First-principles data

1. AsHf2Se2 (R-3m): r²SCAN+rVV10 (remark: metallic, and in good metals electrons carry most of the heat) B/G 1.60, speed of sound (longitudinal) 3.24 km/s, transverse sound velocity 1.89 km/s, Debye-averaged speed of sound 2.10 km/s, Debye temperature (ΘD) 220 K, κ_min 0.49 W/mK
2. Ba2GeS2Se2 (P2_1/m): r²SCAN+rVV10 B/G 1.89, speed of sound (longitudinal) 3.54 km/s, transverse sound velocity 1.97 km/s, Debye-averaged speed of sound 2.19 km/s, Debye temperature (ΘD) 213 K, κ_min 0.44 W/mK
3. CrO4Zr (P1): r²SCAN+U B/G 2.55, speed of sound (longitudinal) 7.80 km/s, transverse sound velocity 3.96 km/s, Debye-averaged speed of sound 4.44 km/s, Debye temperature (ΘD) 592 K, κ_min 1.8 W/mK
4. FeSi2Tb2 (C2/m): r2SCAN (remark: metallic, and in good metals electrons carry most of the heat) B/G 1.43, speed of sound (longitudinal) 4.95 km/s, transverse sound velocity 2.98 km/s, Debye-averaged speed of sound 3.29 km/s, Debye temperature (ΘD) 364 K, κ_min 0.84 W/mK
5. EuMn2Sb2 (P-3m1): r²SCAN+rVV10 B/G 1.67, speed of sound (longitudinal) 3.67 km/s, transverse sound velocity 2.12 km/s, Debye-averaged speed of sound 2.35 km/s, Debye temperature (ΘD) 234 K, κ_min 0.49 W/mK
6. Na2Mg2P3O9N (P213): r2SCAN B/G 1.93, speed of sound (longitudinal) 6.57 km/s, transverse sound velocity 3.64 km/s, Debye-averaged speed of sound 4.05 km/s, Debye temperature (ΘD) 533 K, κ_min 1.5 W/mK
7. Sr2Zn4SnGe3 (P-4m2): r2SCAN (remark: metallic, and in good metals electrons carry most of the heat) B/G 1.94, speed of sound (longitudinal) 4.16 km/s, transverse sound velocity 2.30 km/s, Debye-averaged speed of sound 2.57 km/s, Debye temperature (ΘD) 276 K, κ_min 0.64 W/mK
8. K2O5S2 (P2_1/m): r2SCAN B/G 1.99, speed of sound (longitudinal) 4.04 km/s, transverse sound velocity 2.22 km/s, Debye-averaged speed of sound 2.47 km/s, Debye temperature (ΘD) 283 K, κ_min 0.70 W/mK
9. BaTe2 (C2/c): r²SCAN+rVV10 B/G 2.48, speed of sound (longitudinal) 2.83 km/s, transverse sound velocity 1.45 km/s, Debye-averaged speed of sound 1.62 km/s, Debye temperature (ΘD) 141 K, κ_min 0.27 W/mK
10. FSe2SrY (P4/nmm): r2SCAN B/G 2.71, speed of sound (longitudinal) 4.24 km/s, transverse sound velocity 2.11 km/s, Debye-averaged speed of sound 2.37 km/s, Debye temperature (ΘD) 243 K, κ_min 0.56 W/mK
11. MoV4W3 (Pmmm): r2SCAN (remark: metallic, and in good metals electrons carry most of the heat) B/G 4.01, speed of sound (longitudinal) 5.24 km/s, transverse sound velocity 2.27 km/s, Debye-averaged speed of sound 2.56 km/s, Debye temperature (ΘD) 313 K, κ_min 0.92 W/mK
12. CoFe4Pt3 (I4/mmm): r2SCAN (remark: metallic, and in good metals electrons carry most of the heat) B/G 3.17, speed of sound (longitudinal) 4.64 km/s, transverse sound velocity 2.19 km/s, Debye-averaged speed of sound 2.46 km/s, Debye temperature (ΘD) 309 K, κ_min 0.89 W/mK
13. LaMg6Zn2 (P4/mmm): r2SCAN (remark: metallic, and in good metals electrons carry most of the heat) B/G 1.89, speed of sound (longitudinal) 4.83 km/s, transverse sound velocity 2.69 km/s, Debye-averaged speed of sound 2.99 km/s, Debye temperature (ΘD) 315 K, κ_min 0.71 W/mK
14. IrSnTe4 (C2/m): r²SCAN+rVV10 (remark: metallic, and in good metals electrons carry most of the heat) B/G 2.21, speed of sound (longitudinal) 3.12 km/s, transverse sound velocity 1.66 km/s, Debye-averaged speed of sound 1.85 km/s, Debye temperature (ΘD) 182 K, κ_min 0.39 W/mK
15. MgMo2O10P2 (P1): r²SCAN+U B/G 1.92, speed of sound (longitudinal) 6.28 km/s, transverse sound velocity 3.48 km/s, Debye-averaged speed of sound 3.88 km/s, Debye temperature (ΘD) 498 K, κ_min 1.4 W/mK
16. PtS3Sn (Pnma): r²SCAN+rVV10 B/G 1.70, speed of sound (longitudinal) 3.30 km/s, transverse sound velocity 1.89 km/s, Debye-averaged speed of sound 2.10 km/s, Debye temperature (ΘD) 228 K, κ_min 0.52 W/mK
17. C2GaGeSc4 (P-6m2): r2SCAN (remark: metallic, and in good metals electrons carry most of the heat) B/G 1.44, speed of sound (longitudinal) 6.76 km/s, transverse sound velocity 4.06 km/s, Debye-averaged speed of sound 4.49 km/s, Debye temperature (ΘD) 520 K, κ_min 1.3 W/mK
18. NaB(OH)4 (P21/c): r²SCAN+rVV10 B/G 2.79, speed of sound (longitudinal) 4.88 km/s, transverse sound velocity 2.40 km/s, Debye-averaged speed of sound 2.70 km/s, Debye temperature (ΘD) 395 K, κ_min 1.3 W/mK
19. Ba2S5W (I4mm): r²SCAN+rVV10 B/G 1.87, speed of sound (longitudinal) 3.81 km/s, transverse sound velocity 2.13 km/s, Debye-averaged speed of sound 2.37 km/s, Debye temperature (ΘD) 235 K, κ_min 0.50 W/mK
20. Ca19In8N7 (Fm-3m): r2SCAN (remark: metallic, and in good metals electrons carry most of the heat) B/G 1.40, speed of sound (longitudinal) 5.18 km/s, transverse sound velocity 3.13 km/s, Debye-averaged speed of sound 3.46 km/s, Debye temperature (ΘD) 361 K, κ_min 0.78 W/mK
21. Cu4HfSe4 (I-42m): r2SCAN B/G 2.11, speed of sound (longitudinal) 4.02 km/s, transverse sound velocity 2.17 km/s, Debye-averaged speed of sound 2.42 km/s, Debye temperature (ΘD) 263 K, κ_min 0.62 W/mK
22. AgAu6Cu (P4/mmm): r2SCAN (remark: metallic, and in good metals electrons carry most of the heat) B/G 6.37, speed of sound (longitudinal) 3.26 km/s, transverse sound velocity 1.17 km/s, Debye-averaged speed of sound 1.33 km/s, Debye temperature (ΘD) 155 K, κ_min 0.48 W/mK
23. Ti6Sn2S (P-62m): r2SCAN (remark: metallic, and in good metals electrons carry most of the heat) B/G 2.18, speed of sound (longitudinal) 5.89 km/s, transverse sound velocity 3.14 km/s, Debye-averaged speed of sound 3.51 km/s, Debye temperature (ΘD) 405 K, κ_min 1.0 W/mK
24. AuCaSbSr (F-43m): r²SCAN+rVV10 B/G 1.90, speed of sound (longitudinal) 3.46 km/s, transverse sound velocity 1.93 km/s, Debye-averaged speed of sound 2.15 km/s, Debye temperature (ΘD) 210 K, κ_min 0.44 W/mK
25. In5Rh2Ti4 (P2/m): r2SCAN (remark: metallic, and in good metals electrons carry most of the heat) B/G 1.93, speed of sound (longitudinal) 4.82 km/s, transverse sound velocity 2.67 km/s, Debye-averaged speed of sound 2.97 km/s, Debye temperature (ΘD) 333 K, κ_min 0.80 W/mK
26. AsBi3Ca6 (P2_1/c): r²SCAN+rVV10 B/G 2.25, speed of sound (longitudinal) 3.43 km/s, transverse sound velocity 1.81 km/s, Debye-averaged speed of sound 2.03 km/s, Debye temperature (ΘD) 185 K, κ_min 0.37 W/mK
27. LiHC2O2 (P-1): r2SCAN B/G 2.02, speed of sound (longitudinal) 6.01 km/s, transverse sound velocity 3.28 km/s, Debye-averaged speed of sound 3.66 km/s, Debye temperature (ΘD) 510 K, κ_min 1.5 W/mK
28. Mn8MoRu3 (P3m1): r2SCAN (remark: metallic, and in good metals electrons carry most of the heat) B/G 1.37, speed of sound (longitudinal) 5.43 km/s, transverse sound velocity 3.30 km/s, Debye-averaged speed of sound 3.65 km/s, Debye temperature (ΘD) 463 K, κ_min 1.2 W/mK
29. Au2F12Zn (C2/c): r2SCAN B/G 1.91, speed of sound (longitudinal) 2.97 km/s, transverse sound velocity 1.65 km/s, Debye-averaged speed of sound 1.84 km/s, Debye temperature (ΘD) 232 K, κ_min 0.63 W/mK
30. S3Sc2 (R-3): r2SCAN B/G 1.68, speed of sound (longitudinal) 6.49 km/s, transverse sound velocity 3.74 km/s, Debye-averaged speed of sound 4.15 km/s, Debye temperature (ΘD) 443 K, κ_min 1.0 W/mK
31. Ag25Bi3O18 (P-3): r2SCAN B/G 6.76, speed of sound (longitudinal) 3.55 km/s, transverse sound velocity 1.25 km/s, Debye-averaged speed of sound 1.42 km/s, Debye temperature (ΘD) 168 K, κ_min 0.53 W/mK
32. Au2BaS6Te2 (P-1): r²SCAN+rVV10 B/G 1.98, speed of sound (longitudinal) 1.91 km/s, transverse sound velocity 1.05 km/s, Debye-averaged speed of sound 1.17 km/s, Debye temperature (ΘD) 111 K, κ_min 0.23 W/mK